At the DFT-PBEsol level, a (001)-oriented film of ScPdGa (thickness of about 8 Å, with substitution of the outermost Ga by Al) shows an average nearest-neighbour interatomic distance of 2.555 Å, an out-of-plane distance between the outermost atoms of 6.425 Å and a distance from a substituent to the closest unsubstituted atom of the slab of 2.455 Å.
At the DFT-PBEsol level, Pb2CdSn3Se6 (space group C2/m) (on the lattice of Pb2CdSn3S6) shows an average nearest-neighbour interatomic distance of 2.825 Å and a mean distance d_avg of the 6 nearest atoms from the Se site of 2.885 Å.
According to DFT-r2SCAN, Ag3AlB8 (space group P6/mmm) (cell parameters taken from Mg3AlB8) has an average nearest-neighbour interatomic distance of 1.995 Å and a mean distance d_avg of the 12 nearest atoms from the Ag site of 2.521 Å.
According to DFT-r2SCAN, Heusler ScCu2Ga (110) (space group Fm-3m) (8.6 Å thin film) has an average nearest-neighbour interatomic distance of 2.584 Å, a slab thickness between the outermost nuclei of 6.991 Å and a minimum nearest-neighbour distance of 2.541 Å.
At the DFT-r2SCAN level, BaIr2P2 (space group I4/mmm) (cell parameters taken from BaIr2As2) shows an average nearest-neighbour interatomic distance of 2.612 Å and a mean distance d_avg of the 4 nearest atoms from the P site of 2.391 Å.
At the DFT-r2SCAN level, HgBeP (space group P63/mmc) (on the lattice of NaBeP) shows an average nearest-neighbour interatomic distance of 2.429 Å and a mean distance d_avg of the 12 nearest atoms from the Hg site of 3.042 Å.
According to DFT-PBEsol, Ca3Co4Ga2 (010) (space group C2/m) (6.1 Å thin film) has an average nearest-neighbour interatomic distance of 2.486 Å, a slab thickness between the outermost nuclei of 4.827 Å and a minimum nearest-neighbour distance of 2.245 Å.
At the DFT-r2SCAN level, LuGe3 (space group Cmcm) (on the lattice of TiGe3) shows an average nearest-neighbour interatomic distance of 2.502 Å and a mean distance d_avg of the 10 nearest atoms from the Lu site of 2.806 Å.
According to HSE06+D3, a sheet of HfSnPtSe6 (space group Cm) (2 layers) has an average nearest-neighbour interatomic distance of 2.573 Å, an out-of-plane distance between the outermost atoms of 9.469 Å and a mean interlayer spacing ⟨d⟩ of 6.295 Å.
At the DFT-PBEsol level, CmPd3 (space group Pm-3m) (+3% uniaxial strain along [110], other dimensions held) shows an average nearest-neighbour interatomic distance of 2.892 Å, a shortest Pd nearest-neighbour distance of 2.892 Å and a longest Pd bond length in the first coordination shell of 2.978 Å.
At the DFT-r2SCAN level, the (100) surface of Mg4Sn3 (space group Immm) (6.5 Å film) shows an average nearest-neighbour interatomic distance of 2.991 Å, a slab thickness between the outermost nuclei of 5.398 Å and a minimum nearest-neighbour distance of 2.945 Å.
According to DFT-r2SCAN, BaSr2RuSb2O6 (space group P3m1) (+3% biaxial strain in the (0001) plane, other dimensions held) has an average nearest-neighbour interatomic distance of 2.225 Å, a shortest Sb nearest-neighbour distance of 2.038 Å and a longest Sb bond length in the first coordination shell of 2.063 Å.
At the DFT-r2SCAN level, SrLa4Pt4 (100) (space group I4/m) (14.3 Å thin film) shows an average nearest-neighbour interatomic distance of 2.898 Å, a slab thickness between the outermost nuclei of 13.20 Å and a minimum nearest-neighbour distance of 2.815 Å.
According to DFT-r2SCAN, Nb5V2 (space group I4/mmm) (-3.6% biaxial strain in the (001) plane, other dimensions held) has an average nearest-neighbour interatomic distance of 2.697 Å, a shortest V nearest-neighbour distance of 2.596 Å and a longest V bond length in the first coordination shell of 3.242 Å.
At the DFT-r2SCAN level, NbFePt2 (space group P4/mmm) (on the lattice of NbZnPt2) shows an average nearest-neighbour interatomic distance of 2.795 Å and a mean distance d_avg of the 12 nearest atoms from the Fe site of 2.798 Å.
At the DFT-r2SCAN level, Al3N2P (space group P3m1) (applied [0001]–[11-20] shear of +3%) shows an average nearest-neighbour interatomic distance of 1.963 Å, a shortest N nearest-neighbour distance of 1.887 Å and a longest N bond length in the first coordination shell of 1.998 Å.